First-principles data

At the HSEsol level, a two-dimensional crystal of ZrSSe shows an electron affinity of 5.1 eV. According to DFT (PBEsol), tetragonal Ti2CuRh [P4/mmm] has an orientation-averaged ρλ product of 8.845 10⁻¹⁶ Ω m², a ρλ perpendicular to the c-axis of 7.859 10⁻¹⁶ Ω m², a bulk resistivity × MFP, c direction of 11.81 10⁻¹⁶ Ω m², an isotropic Poisson ratio (VRH) of 0.393, a longitudinal sound velocity vl (polycrystalline) of 5.469 km s⁻¹ and a transverse elastic wave velocity in the polycrystal of 2.293 km s⁻¹. At the r2SCAN meta-GGA level, TiMnFe2Co4 [I4/mmm] shows a largest atom-resolved magnetic moment of 3.38 μ_B, a magnetic polarization J of 1.80 T, a magnitude of the spin polarisation P at the Fermi energy of 50 % and an energy gain of the FM state over the most stable alternative spin configuration of 175 meV per magnetic atom. At the r2SCAN meta-GGA level, cubic OsScKO6 [F-43m] shows a high-frequency dielectric constant of 6.17, a min. optical phonon freq. of 106 1/cm, a highest optical phonon frequency for q → 0 including the nonanalytic term of 913 1/cm, a largest principal refractive index of 2.48 and a largest principal Born effective charge of Sc of 6.71 e. At the r2SCAN meta-GGA level, tetragonal GaMn2La2Ge3 [I-4m2] shows a crystallographic density Dx of 6.67 g cm⁻³, a cohesive energy of 4.31 eV/atom and an electronic DOS g(EF) of 0.362 per eV per atom. At the DFT (PBE) level, tetragonal BGaP2 [P-4m2] shows a heat of formation of -0.2 eV/atom. According to HSE06 hybrid DFT, AgTa(BO3)2 [R-3] has a theoretical VBM–CBM gap of 4.4 eV. At the DFT (PBEsol) level, chalcopyrite-type LiPN2 (+1% [100] uniaxial strain) shows a bulk modulus K of 135 GPa.